First-principles data

lanthanum titanium trioxide [Imma, No. 74]; HSE; unit-cell volume: 241.9 Å³; number of atoms in the cell: 20
La2CuAuIn6 [Amm2, No. 38]; r²SCAN; unit-cell volume: 494.8 Å³; number of formula units Z: 2
La3Pt2Zn2Si4 [Immm, No. 71]; r²SCAN; unit-cell volume: 453.0 Å³; number of atoms in the cell: 22
Pd3Cu2Ag2 [C2/m]; r²SCAN; unit-cell volume (Z = 2): 204.7 Å³
Nb6VCu [I4/mmm, No. 139]; r²SCAN; unit-cell volume: 269.4 Å³; number of formula units Z: 2
Al3GaTe4 [Pm-3m]; PET-MAD-S 1.6 (machine-learned potential); unit-cell volume: 197.2 Å³; number of atoms in the cell: 8
Ba2InBi2F [P4_2/mcm, No. 132]; r2SCAN+rVV10; unit-cell volume: 404.5 Å³; number of atoms in the cell: 12
mercury(I) bromide [I4/mmm, No. 139]; r2SCAN+D3(BJ); unit-cell volume: 243.5 Å³; number of atoms in the cell: 8
ordered PbS0.6Se0.4 [R-3m, No. 166]; LDA; unit-cell volume (hexagonal axes): 782.2 Å³; number of atoms in the cell: 30
NaScF4 [R-3m]; r²SCAN; unit-cell volume (hexagonal axes, 18 atoms): 216.3 Å³
LiCl [F-43m]; r2SCAN+rVV10; unit-cell volume: 160.4 Å³; number of atoms in the cell: 8; volume per atom: 20.05 Å³
Ta3Ge2 [P4/mbm, No. 127]; r²SCAN; unit-cell volume: 164.7 Å³; number of atoms in the cell: 10
ThTiO4 [P2_1/c, No. 14]; r²SCAN; unit-cell volume (24 atoms): 302.2 Å³; volume per atom: 12.59 Å³
BiSbSe3 [Pm, No. 6]; MACE-MPA-0 (machine-learned potential); unit-cell volume (10 atoms): 316.8 Å³
PbSi4C5 [I-4, No. 82]; GFN1-xTB (tight binding); unit-cell volume: 243.0 Å³; number of formula units Z: 2
SbSBr [Pnma]; r2SCAN+rVV10; unit-cell volume: 321.5 Å³; number of formula units Z: 4
ordered Mg1.5Zn0.5SiO4 [Pmc2_1, No. 26]; GGA-PBEsol; unit-cell volume (28 atoms): 291.5 Å³
Pd2PtIn3 [P-3m1, No. 164]; r²SCAN; unit-cell volume (Z = 1): 105.5 Å³
chalcopyrite copper indium sulfide; PET-MAD-S 1.6 (machine-learned potential); unit-cell volume (16 atoms): 339.3 Å³
inverse perovskite Ba3SiO; r2SCAN+rVV10; unit-cell volume: 608.2 Å³; number of formula units Z: 4
HfTi4N4 [C2/m, No. 12]; r²SCAN; unit-cell volume (Z = 2): 198.9 Å³; volume per atom: 11.05 Å³
Co4Ni4AsP3 [I4mm]; HSE; unit-cell volume: 266.1 Å³; number of formula units Z: 2
ordered TiRh2Si0.5Ge0.5 [Cmmm, No. 65]; r²SCAN; unit-cell volume (16 atoms): 221.4 Å³
sodium sulphate [I-42m, No. 121]; GGA-PBEsol; unit-cell volume (14 atoms): 226.1 Å³